Computed values

1. La2Al3Ga (Pmm2): HISS unit cell volume (6 atoms) 150.3 Å³